| crystal | symmetry | theory | result |
|---|---|---|---|
| AgAsKRb | P2_1/m | r²SCAN | cell volume (Z = 2) 250.9 Å³; volume per atom 31.37 Å³ |
| AlCo3Pt2 | P2/m | PET-OMat-S (machine-learned potential) | cell volume (6 atoms) 77.84 Å³; volume per atom 12.97 Å³ |
| WMo3Te8 | Pmm2 | rev-vdW-DF2 | cell volume (12 atoms) 304.5 Å³; volume per atom 25.37 Å³ |
| CuMn | P4/mmm | r²SCAN | cell volume (2 atoms) 25.88 Å³; volume per atom 12.94 Å³ |
| As2MnO6 | P6_3/mcm | r²SCAN | cell volume (18 atoms) 191.2 Å³ |
| CrISe | I4_1md | PBE | cell volume (Z = 8) 643.4 Å³ |
| CoGa3 | P4_2/mnm | revPBE | cell volume (Z = 4) 262.8 Å³ |
| AlAs2Ga | Cm | GFN1-xTB (tight binding) | cell volume 547.7 Å³; number of formula units Z 6 |
| TiH2Br2 | Cmmm | LDA | cell volume (Z = 2) 207.8 Å³ |
| lithium cyanamide (Li2CN2) | P6_3/mmc | r²SCAN | cell volume (10 atoms) 105.5 Å³ |
| Al3BeC36LiSi33 | Cm | r²SCAN | cell volume 1521 Å³; number of atoms in the cell 148 |
| AlCaCl5FIn | P1 | r²SCAN | cell volume 234.9 Å³; number of atoms in the cell 9; volume per atom 26.10 Å³ |